cobalt boride CoB in #62 by r2SCAN meta-GGA -> heat capacity at constant pressure (T = 300 K) 36.4 J/(mol K), specific heat capacity at 300 K 0.523 J/(g K), electronic specific heat Cel 0.4 J/(mol K) [measured: heat capacity = 34.6 J/(mol K) (B27, 298 K)]
yttrium palladium silicide Y3Pd2Si3 in #63 by r2SCAN meta-GGA -> heat capacity at constant pressure (T = 300 K) 191.2 J/(mol K), specific heat capacity at 300 K 0.340 J/(g K), electronic specific heat Cel 1.6 J/(mol K)
MgMnGe in P4/nmm by r2SCAN meta-GGA -> heat capacity at constant pressure (T = 300 K) 72.3 J/(mol K), specific heat capacity at 300 K 0.476 J/(g K), electronic specific heat Cel 0.6 J/(mol K)
2H-NbSe2 by r2SCAN+rVV10 -> heat capacity at constant pressure (T = 300 K) 71.1 J/(mol K), specific heat capacity at 300 K 0.284 J/(g K), electronic specific heat Cel 0.6 J/(mol K) [measured: heat capacity = 73.52 J/(mol K) (298.15 K)]
Co-Sn compound CoSn2 in #140 by r2SCAN meta-GGA -> heat capacity at constant pressure (T = 300 K) 75.6 J/(mol K), specific heat capacity at 300 K 0.255 J/(g K), electronic specific heat Cel 0.6 J/(mol K)
face-centered cubic Co by r2SCAN meta-GGA -> heat capacity at constant pressure (T = 300 K) 23.6 J/(mol K), specific heat capacity at 300 K 0.401 J/(g K), electronic specific heat Cel 0.5 J/(mol K) [measured: Co (hexagonal, P63/mmc): heat capacity = 24.81 J/(mol K) (298 K)]
ZrCoSi in Pnma by r2SCAN meta-GGA -> heat capacity at constant pressure (T = 300 K) 68.4 J/(mol K), specific heat capacity at 300 K 0.384 J/(g K), electronic specific heat Cel 1.2 J/(mol K)
titanium copper silicide TiCuSi in #62 by r2SCAN meta-GGA -> heat capacity at constant pressure (T = 300 K) 68.4 J/(mol K), specific heat capacity at 300 K 0.489 J/(g K), electronic specific heat Cel 1.2 J/(mol K)
europium iridium silicide EuIrSi3 in #107 by r2SCAN meta-GGA -> heat capacity at constant pressure (T = 300 K) 116.0 J/(mol K), specific heat capacity at 300 K 0.271 J/(g K), electronic specific heat Cel 2.0 J/(mol K)